Cs₂CrVF₆ in I4/mmm was studied in r2SCAN, where its unit-cell volume equals 326.2 Å³ and its number of formula units Z equals 2. Within HISS+SOC, LaSeCl in Pnma is found to have a unit-cell volume of 301.8 Å³ and a number of atoms in the cell of 12. Within PBE, Ge₃Sn₂SiN₈ in Pm is found to have a unit-cell volume of 191.0 Å³, a number of formula units Z of 1 and a volume per atom of 13.65 Å³. LaZnGe in Imma was studied in r2SCAN, where its unit-cell volume equals 280.2 Å³ and its number of atoms in the cell equals 12. Within r2SCAN+U, SrY2NiO5 in P21/c is found to have a unit-cell volume of 475.2 Å³ and a number of atoms in the cell of 36. Within SOGGA, SrNiP₆ in C2/m is found to have a unit-cell volume of 295.3 Å³ and a number of formula units Z of 2. Ra2PbThO6 in R-3 was studied in r2SCAN, where its unit-cell volume (hexagonal axes) equals 527.4 Å³ and its number of atoms in the cell equals 30. Al₄Se₃S in Cm was studied in LDA, where its unit-cell volume equals 371.0 Å³, its number of formula units Z equals 2 and its volume per atom equals 23.19 Å³. Within rev-vdW-DF2, BaSn2O3 in P4/nmm is found to have a unit-cell volume (12 atoms) of 268.5 Å³. Mg₂ZnO₃ in P3̄m1 was studied in LDA, where its unit-cell volume (Z = 2) equals 111.9 Å³. Y2MgBe2Si2O10 in P21/c was studied in r2SCAN, where its unit-cell volume equals 348.5 Å³ and its number of atoms in the cell equals 34. Within rVV10, In₃Ga₂As₄Sb in R3m is found to have a unit-cell volume (hexagonal axes) of 874.3 Å³, a number of formula units Z of 3 and a volume per atom of 29.14 Å³. AlSe in R-3m was studied in LDA, where its unit-cell volume (hexagonal axes) equals 286.9 Å³ and its number of atoms in the cell equals 12. nickel metasilicate in R3̄ was studied in HSEsol, where its unit-cell volume (hexagonal axes) equals 254.7 Å³, its number of formula units Z equals 6 and its volume per atom equals 8.489 Å³. BaCaRuBO6 in F-43m was studied in PBEsol (remark: not the ground state; doubtful), where its unit-cell volume (40 atoms) equals 413.2 Å³ and its volume per atom equals 10.33 Å³. MgCdTe₂ in Fdd2 was studied in PET-OMat-S+D3(BJ) (machine-learned potential), where its unit-cell volume (32 atoms) equals 1082 Å³ and its volume per atom equals 33.82 Å³. In5P3As2 in I-4m2 was studied in PBEsol, where its unit-cell volume (20 atoms) equals 539.6 Å³ and its volume per atom equals 26.98 Å³. Within RPBE, BaMgF₂Cl₂ in Cm is found to have a unit-cell volume (Z = 4) of 569.0 Å³. Within vdW-DF2, NiCo₃ in P4/mmm is found to have a unit-cell volume of 94.62 Å³ and a number of atoms in the cell of 8. Within r2SCAN, LaPd₄ZnAl₂ in R3̄m is found to have a unit-cell volume (hexagonal axes, 24 atoms) of 421.7 Å³. wurtzite CuCl in P63mc was studied in GFN1-xTB (tight binding), where its unit-cell volume equals 83.66 Å³ and its number of formula units Z equals 2. Within PET-MAD-S 1.6 (machine-learned potential), Ca₃CuAg₂ in P4/mmm is found to have a unit-cell volume of 143.5 Å³ and a number of formula units Z of 1. Within rev-vdW-DF2, SrGe2Br6 in R3 is found to have a unit-cell volume (hexagonal axes) of 896.1 Å³ and a number of atoms in the cell of 27. Within MACE-MPA-0 (machine-learned potential), CoCO3 in R-3c is found to have a unit-cell volume (hexagonal axes, Z = 6) of 294.3 Å³.